{"compound": "CsGd(SO4)2", "space_group": "P-3", "method": "DFT (r2SCAN)", "per-atom electron population of the occupied S(3p) states": 1.2, "S 3p-band center vs. VBM (occupied states) [eV]": -5.83, "per-atom electron population of the occupied O(2p) states": 4.9, "O 2p-band center vs. VBM (occupied states) [eV]": -2.49}
{"compound": "Cs3Ag2PuBr9", "space_group": "P-3m1", "method": "r2SCAN+U", "per-atom electron population of the occupied Cs(5p) states": 6.0, "mean energy of the filled cesium 5p states measured from the Fermi level [eV]": -7.64, "per-atom electron population of the occupied Ag(4d) states": 9.8, "mean energy of the filled silver 4d states measured from the Fermi level [eV]": -2.90, "per-atom electron population of the occupied Pu(6d) states": 2.1, "per-atom electron population of the occupied Pu(5f) states": 5.1}
{"compound": "Pt2La2Te", "space_group": "P4/mbm", "method": "r2SCAN+rVV10", "per-atom electron population of the occupied La(5d) states": 2.1, "mean energy of the filled lanthanum 5d states measured from the Fermi level [eV]": -3.20, "per-atom electron population of the occupied La(4f) states": 0.2, "mean energy of the filled lanthanum 4f states measured from the Fermi level [eV]": -2.36, "per-atom electron population of the occupied Pt(5d) states": 9.0, "mean energy of the filled platinum 5d states measured from the Fermi level [eV]": -3.25}
{"compound": "chalcopyrite beryllium silicon nitride", "space_group": "I-42d", "method": "DFT (r2SCAN)", "per-atom electron population of the occupied Si(3p) states": 1.1, "Si 3p-band center vs. VBM (occupied states) [eV]": -4.05, "per-atom electron population of the occupied N(2p) states": 4.4, "N 2p-band center vs. VBM (occupied states) [eV]": -2.82}
{"compound": "Eu2AsO7C", "space_group": "P-1", "method": "DFT (r2SCAN)", "per-atom electron population of the occupied As(4s) states": 0.5, "mean energy of the filled arsenic 4s states measured from the Fermi level [eV]": -10.53, "per-atom electron population of the occupied As(4p) states": 1.2, "mean energy of the filled arsenic 4p states measured from the Fermi level [eV]": -7.06, "per-atom electron population of the occupied O(2p) states": 4.8, "mean energy of the filled oxygen 2p states measured from the Fermi level [eV]": -4.78}
{"compound": "Cs3H2I3", "space_group": "P-1", "method": "r2SCAN+rVV10", "per-atom electron population of the occupied Cs(5p) states": 6.0, "Cs 5p-band center vs. VBM (occupied states) [eV]": -7.38, "per-atom electron population of the occupied H(1s) states": 1.0, "H 1s-band center vs. VBM (occupied states) [eV]": -5.47, "per-atom electron population of the occupied I(5p) states": 5.7, "I 5p-band center vs. VBM (occupied states) [eV]": -0.61}
{"compound": "CuHf2Si4", "space_group": "Cmcm", "method": "DFT (r2SCAN)", "per-atom electron population of the occupied Hf(5d) states": 3.4, "mean energy of the filled hafnium 5d states measured from the Fermi level [eV]": -2.94, "per-atom electron population of the occupied Cu(3d) states": 9.7, "mean energy of the filled copper 3d states measured from the Fermi level [eV]": -3.73, "per-atom electron population of the occupied Si(3p) states": 2.8, "mean energy of the filled silicon 3p states measured from the Fermi level [eV]": -3.79}
{"compound": "ZrInCuS3", "space_group": "P21/m", "method": "DFT (r2SCAN)", "per-atom electron population of the occupied Cu(3d) states": 9.7, "Cu 3d-band center vs. VBM (occupied states) [eV]": -2.49, "per-atom electron population of the occupied In(5s) states": 1.8, "In 5s-band center vs. VBM (occupied states) [eV]": -3.20, "per-atom electron population of the occupied In(5p) states": 0.9, "per-atom electron population of the occupied Zr(4d) states": 2.7}
{"compound": "Sr12MgAg5", "space_group": "Immm", "method": "DFT (r2SCAN)", "per-atom electron population of the occupied Ag(4d) states": 9.9, "mean energy of the filled silver 4d states measured from the Fermi level [eV]": -4.99}
{"compound": "In5ZnCa", "space_group": "P4/mmm", "method": "DFT (r2SCAN)", "per-atom electron population of the occupied Zn(3d) states": 9.9, "mean energy of the filled zinc 3d states measured from the Fermi level [eV]": -7.85, "per-atom electron population of the occupied In(5s) states": 1.3, "mean energy of the filled indium 5s states measured from the Fermi level [eV]": -5.19, "per-atom electron population of the occupied In(5p) states": 2.2, "mean energy of the filled indium 5p states measured from the Fermi level [eV]": -3.08}
{"compound": "C14H26CoO20S2", "space_group": "P-1", "method": "r2SCAN+U+rVV10", "per-atom electron population of the occupied Co(3d) states": 7.2, "Co 3d-band center vs. VBM (occupied states) [eV]": -2.18, "per-atom electron population of the occupied H(1s) states": 0.4, "H 1s-band center vs. VBM (occupied states) [eV]": -7.19, "per-atom electron population of the occupied C(2p) states": 2.7, "C 2p-band center vs. VBM (occupied states) [eV]": -5.30}
{"compound": "In3Au3Sr", "space_group": "Pmmn", "method": "DFT (r2SCAN)", "per-atom electron population of the occupied Au(5d) states": 9.7, "mean energy of the filled gold 5d states measured from the Fermi level [eV]": -4.85, "per-atom electron population of the occupied In(5s) states": 1.3, "mean energy of the filled indium 5s states measured from the Fermi level [eV]": -5.52, "per-atom electron population of the occupied In(5p) states": 2.3, "mean energy of the filled indium 5p states measured from the Fermi level [eV]": -3.24}
{"compound": "Ni4Co3Cr", "space_group": "I4/mmm", "method": "DFT (r2SCAN)", "per-atom electron population of the occupied Cr(3d) states": 5.2, "mean energy of the filled chromium 3d states measured from the Fermi level [eV]": -2.15, "per-atom electron population of the occupied Co(3d) states": 7.7, "mean energy of the filled cobalt 3d states measured from the Fermi level [eV]": -2.84, "per-atom electron population of the occupied Ni(3d) states": 8.8, "mean energy of the filled nickel 3d states measured from the Fermi level [eV]": -2.38}
{"compound": "scheelite-type samarium arsenate", "method": "DFT (r2SCAN)", "per-atom electron population of the occupied Sm(5d) states": 1.1, "Sm 5d-band center vs. VBM (occupied states) [eV]": -2.96, "per-atom electron population of the occupied As(4s) states": 0.5, "As 4s-band center vs. VBM (occupied states) [eV]": -8.10, "per-atom electron population of the occupied As(4p) states": 1.2, "As 4p-band center vs. VBM (occupied states) [eV]": -4.61}
{"compound": "Pt5Rh4Ti4", "space_group": "I4/m", "method": "DFT (r2SCAN)", "per-atom electron population of the occupied Ti(3d) states": 2.7, "mean energy of the filled titanium 3d states measured from the Fermi level [eV]": -2.71, "per-atom electron population of the occupied Rh(4d) states": 8.3, "mean energy of the filled rhodium 4d states measured from the Fermi level [eV]": -2.64, "per-atom electron population of the occupied Pt(5d) states": 8.9, "mean energy of the filled platinum 5d states measured from the Fermi level [eV]": -4.03}
{"compound": "CsRb2InAs2", "space_group": "Ibam", "method": "r2SCAN+rVV10", "per-atom electron population of the occupied Cs(5p) states": 5.9, "Cs 5p-band center vs. VBM (occupied states) [eV]": -9.66, "per-atom electron population of the occupied Rb(4p) states": 6.0, "Rb 4p-band center vs. VBM (occupied states) [eV]": -12.09, "per-atom electron population of the occupied In(5s) states": 1.1, "In 5s-band center vs. VBM (occupied states) [eV]": -5.17}
{"compound": "tungsten(VI) oxide", "space_group": "P63cm", "method": "DFT (r2SCAN)", "per-atom electron population of the occupied W(5d) states": 3.0, "W 5d-band center vs. VBM (occupied states) [eV]": -4.39, "per-atom electron population of the occupied O(2p) states": 4.8, "O 2p-band center vs. VBM (occupied states) [eV]": -2.74}
{"compound": "marcasite-type iron diphosphide", "method": "DFT (r2SCAN)", "per-atom electron population of the occupied Fe(3d) states": 7.0, "Fe 3d-band center vs. VBM (occupied states) [eV]": -1.63, "per-atom electron population of the occupied P(3p) states": 3.4, "P 3p-band center vs. VBM (occupied states) [eV]": -3.86}
{"compound": "Ga4MnZnS8", "space_group": "C2", "method": "DFT (r2SCAN)", "per-atom electron population of the occupied Zn(3d) states": 10, "Zn 3d-band center vs. VBM (occupied states) [eV]": -6.26, "per-atom electron population of the occupied Mn(3d) states": 5.3, "Mn 3d-band center vs. VBM (occupied states) [eV]": -2.23, "per-atom electron population of the occupied Ga(4s) states": 1.0, "Ga 4s-band center vs. VBM (occupied states) [eV]": -7.68}
{"compound": "ThAsSe", "space_group": "P4/nmm", "method": "DFT (r2SCAN)", "per-atom electron population of the occupied Th(6d) states": 2.5, "per-atom electron population of the occupied Th(5f) states": 0.6, "mean energy of the filled thorium 5f states measured from the Fermi level [eV]": -2.66, "per-atom electron population of the occupied As(4s) states": 1.6, "mean energy of the filled arsenic 4s states measured from the Fermi level [eV]": -11.13, "per-atom electron population of the occupied As(4p) states": 3.4}
{"compound": "La3Ni2Ir7", "space_group": "R-3m", "method": "DFT (r2SCAN)", "per-atom electron population of the occupied Ir(5d) states": 7.9, "mean energy of the filled iridium 5d states measured from the Fermi level [eV]": -2.86}
{"compound": "GaTaSc", "space_group": "P4/nmm", "method": "DFT (r2SCAN)", "per-atom electron population of the occupied Sc(3d) states": 1.7, "mean energy of the filled scandium 3d states measured from the Fermi level [eV]": -1.47, "per-atom electron population of the occupied Ta(5d) states": 4.0, "mean energy of the filled tantalum 5d states measured from the Fermi level [eV]": -1.77, "per-atom electron population of the occupied Ga(4s) states": 1.2, "mean energy of the filled gallium 4s states measured from the Fermi level [eV]": -6.50}
{"compound": "AgBaSbSe3", "space_group": "C2/c", "method": "r2SCAN+rVV10", "per-atom electron population of the occupied Ag(4d) states": 9.8, "Ag 4d-band center vs. VBM (occupied states) [eV]": -3.65, "per-atom electron population of the occupied Ba(5p) states": 6.0, "Ba 5p-band center vs. VBM (occupied states) [eV]": -12.92, "per-atom electron population of the occupied Sb(5s) states": 1.8, "Sb 5s-band center vs. VBM (occupied states) [eV]": -8.97}
{"compound": "In4Pd2SrBa", "space_group": "Amm2", "method": "DFT (r2SCAN)", "per-atom electron population of the occupied Ba(5p) states": 5.9, "mean energy of the filled barium 5p states measured from the Fermi level [eV]": -13.85, "per-atom electron population of the occupied Pd(4d) states": 9.4, "mean energy of the filled palladium 4d states measured from the Fermi level [eV]": -3.14, "per-atom electron population of the occupied In(5s) states": 1.3, "mean energy of the filled indium 5s states measured from the Fermi level [eV]": -5.52}